ZrCrIr6 (space group P4/mmm, #123); r2SCAN meta-GGA (remark: another spin order may be lower); net moment: 1.30 μB/formula unit
Mg2CoNb2O8 (space group C2/c, #15); PBE+U; net magnetic moment per formula unit: 3.00 μB
UB2O6 (space group C2/c, #15); r2SCAN+U; magnetic moment: 0.00 μB/formula unit
H4MnSOCl2 (space group C2, #5); rev-vdW-DF2 (remark: another spin order may be lower); magnetic moment: 5.00 μB/formula unit
Li2Be3S4 (space group P-4m2, #115); r2SCAN meta-GGA; net magnetic moment: 0.00 μB per formula unit
InIO5 (space group C2/m, #12); HSE06+D3; net moment: 0.00 μB per formula unit
LaCrO4Cl (space group C2/m); r2SCAN meta-GGA; total magnetic moment: 0.00 μB per formula unit
CaCu2Si2 (space group I4/mmm, #139); r2SCAN meta-GGA; net magnetic moment per formula unit: 0.00 μB
NaAg3S2 (space group Fd-3m, #227); r2SCAN+rVV10; total spin moment: 0.00 μB per formula unit
Cs2KTlPb2(CO3)2AtF3 (space group P-6m2, #187); r2SCAN meta-GGA; magnetic moment per formula unit: 0.00 μB
Ti2Mo3Si3 (space group Cmcm); r2SCAN+rVV10; net magnetic moment: 0.00 μB per formula unit
GdAu2Zn3 (space group P6/mmm); r2SCAN meta-GGA; total magnetic moment per formula unit: 7.40 μB
Cs2TiS3 (space group I4mm); r2SCAN meta-GGA; magnetic moment: 0.00 μB/formula unit
K2LiScSb2 (space group Ibam, #72); r2SCAN meta-GGA; total spin moment: 0.00 μB/formula unit
CrVF8 (space group Cmcm, #63); r2SCAN+U+rVV10 (remark: the magnetic order is undecided); net magnetic moment: 3.0 μB/formula unit
Ba2GdNbO6 (space group I4/m); PBE0; total spin moment: 7.0 μB/formula unit
Sc3Mo4 (space group R-3m, #166); r2SCAN meta-GGA (remark: the magnetic order is undecided); total magnetic moment: 1.02 μB per formula unit
Nb2Ni3Ge (space group P63/mmc); r2SCAN meta-GGA; net magnetic moment per formula unit: 3.11 μB
PtRhF8 (space group C2); r2SCAN meta-GGA (remark: the magnetic order is undecided); magnetic moment: 0.00 μB per formula unit
TbPtP (space group P-6m2); PBEsol+SOC (remark: other calculations of this phase find no net moment); magnetic moment: 5.93 μB per formula unit
Ca2Pd2Bi (space group Immm, #71); r2SCAN meta-GGA; net magnetic moment: 0.00 μB per formula unit
Li2BaMg2 (space group I4/mmm, #139); DFT (PBE); magnetic moment: 0.00 μB per formula unit
CsSc3Te5 (space group C2/m); r2SCAN+rVV10; magnetic moment: 0.00 μB/formula unit
Hf2Cu2Ga3 (space group Cmcm, #63); r2SCAN meta-GGA; magnetic moment: 0.00 μB per formula unit
Na5InO4 (space group Pmmn); r2SCAN meta-GGA; magnetic moment: 0.00 μB per formula unit
orthorhombic CuS; r2SCAN meta-GGA; magnetic moment: 0.00 μB/formula unit
CoSb2O4 (space group P42/mbc, #135); r2SCAN meta-GGA (remark: the magnetic order is undecided); net moment: 3.00 μB/formula unit
MnRu (space group Pm-3m, #221); HSE06 hybrid DFT (remark: doubtful); net magnetic moment: 3.28 μB/formula unit
Bi2Sn2Ge5Te10 (space group R3m); r2SCAN+rVV10; net moment: 0.00 μB per formula unit
CaZn3Al2 (space group P63/mmc, #194); r2SCAN meta-GGA; total magnetic moment: 0.00 μB/formula unit
HfNi4Ir (space group F-43m, #216); r2SCAN meta-GGA; magnetic moment: 1.6 μB per formula unit
Sn2GeS6 (space group P-31m, #162); HSE06+D3; magnetic moment: 0.00 μB per formula unit